First-principles data

Crystal  Symmetry  System  Method  Result
monoclinic Rb2CeU2Se6  C2/m  -  r²SCAN+rVV10 shifted to the HSE06 gap  calculated onset above band gap 0.01 eV; onset of direct absorption at 10 per μm 0.86 eV; direct absorption at 589 nm 9.5 per μm; efficiency of an ideal solar cell 0.5 μm thick by direct absorption 25.5 %
tetragonal MgZn2MoN4  I-42m  -  r2SCAN meta-GGA  strongest Raman line 860 cm-1; strongest Raman line percent of area 73; strongest Raman line efficiency 1800 ×10⁻⁹ per cm per sr; total Raman efficiency 2500 ×10⁻⁹ per cm per sr; mean electronic permittivity 6.45
orthorhombic NaLi2PO4  Pnma  electron carriers  HSE06+SOC  highest power factor over relaxation time (300 K) 3.1 ×10¹⁰ W/(m K² s); highest power factor over relaxation time (600 K) 8.8 ×10¹⁰ W/(m K² s); highest power factor over relaxation time (900 K) 16 ×10¹⁰ W/(m K² s)
orthorhombic Pb2SeTe  Pmn21  -  HSE06 hybrid DFT  lattice constant a 4.483 Å; lattice constant b 12.69 Å; lattice constant c 4.561 Å; density 7.947 g/cm³; mean distance to the nearest neighbour 3.052 Å; shortest distance between two atoms 2.984 Å
tetragonal NbSn4  I-42m  -  PBEsol+DMFT  largest lasting moment of a d shell in the paramagnet 0.145 μB; largest instantaneous moment of a d shell 1.768 μB; mass enhancement of the quasiparticles 1.056
UTeS  Pnma  (100) surface, ending in Te over S  r2SCAN meta-GGA  outer atoms move out from slab middle (Te) -0.02 Å
tetragonal Mg6CuZn  I4/mmm  -  r2SCAN meta-GGA  colour CIELAB (L*) 95; colour CIELAB (a*) 0.00; colour CIELAB (b*) -1; colour CIELAB (C*) 1
tetragonal HfRhPtIn  I-4m2  -  PET-OMat-S (machine-learned potential)  bulk modulus 170 GPa
rhombohedral InGaO3  R-3  for T = 300 K  r2SCAN meta-GGA  median free path (heat carriers) 93 nm; median speed (heat carriers) 3.5 km/s; median lifetime (heat carriers) 22 ps
YGa2  Cmcm  on the lattice of ScGa2  PET-OMAD-S (machine-learned potential)  lowest optical phonon at the zone centre (negative if imaginary) 43.19 cm⁻¹
rhombohedral InBiTe2  R-3m  -  PET-OMat-S (machine-learned potential)  lowest optical phonon at the zone centre (negative if imaginary) 38.83 cm⁻¹
tetragonal Ca4Pd3Au  P4/mmm  -  r2SCAN meta-GGA  electrons per atom (filled shells, Pd 4d) 9.7; band centre from the Fermi level (filled shells, Pd 4d) -2.70 eV; electrons per atom (filled shells, Au 5d) 9.8; band centre from the Fermi level (filled shells, Au 5d) -4.87 eV
Ag2NbSbO6  R-3  (10-14) surface  r2SCAN meta-GGA  surface energy 1.1 J/m²
orthorhombic ScCoIn  Cmcm  -  r2SCAN meta-GGA  wavelength (dip in reflectance) 630 nm; reflectance (dip in reflectance) 44 %
cubic Pm2O3  Ia-3  -  r2SCAN meta-GGA  highest polar longitudinal frequency 575 cm-1
monoclinic Rb2TlSbCl6  P21/c  -  r²SCAN+rVV10  field gradient Vzz (Rb) -1.87 ×10²¹ V/m²; field gradient's asymmetry (Rb) 0.60; quadrupole coupling size (Rb) 6.05 MHz; highest NQR line (Rb) 3.20 MHz; field gradient Vzz (Tl) 3.40 ×10²¹ V/m²; field gradient's asymmetry (Tl) 0.64
trigonal MoRuIrO6  P3m1  -  PET-OMat-S (machine-learned potential)  shear modulus (Hill average) 118.7 GPa; Young's modulus (Hill average) 310.3 GPa; elastic constant C11 407.4 GPa; elastic constant C12 189.5 GPa; elastic constant C13 193.6 GPa; elastic constant C33 445.7 GPa
orthorhombic TiMn2B4  Immm  -  r2SCAN meta-GGA  volume 8 Å³ per atom
SrAl3Ge3  R-3  -  r2SCAN meta-GGA  quadrupole coupling size (Al) 0.886 MHz; highest NQR line (Al) 0.256 MHz; field gradient Vzz (Ge) 4.34 ×10²¹ V/m²; field gradient's asymmetry (Ge) 0.79; quadrupole coupling size (Ge) 20.6 MHz; highest NQR line (Ge) 3.24 MHz
orthorhombic SrCo2Ga5  Immm  -  r2SCAN meta-GGA  elastic constant (C44) 31.1 GPa; elastic constant (C55) 39.2 GPa; elastic constant (C66) 57.9 GPa
LaAg3S3  R-3  -  HSE06 hybrid DFT  calculated band gap 2.2 eV
monoclinic Bi2In4S9  P21/m  -  r²SCAN+SOC  undoped Seebeck coefficient (best conducting, 900 K) -845 μV/K; undoped Seebeck coefficient (second, 900 K) 277 μV/K
triclinic C16H14CdO7  P-1  -  r²SCAN+rVV10  elastic constant (C24) 1.3 GPa; elastic constant (C25) -2.3 GPa; elastic constant (C26) 1.4 GPa; elastic constant (C34) 2.7 GPa; elastic constant (C35) -44.9 GPa; elastic constant (C36) 1.5 GPa
hexagonal BaSn3  P63/mmc  -  r2SCAN meta-GGA  states at Fermi level with spin-orbit coupling 0.40 per eV per atom